NbO₂ (space group P2₁/c); r2SCAN meta-GGA; K_0: 229 GPa [observed: NbO2 (tetragonal, I41/a): bulk modulus 234.19 GPa (296 K, isothermal, Hill average from single-crystal constants, ultrasonic pulse)]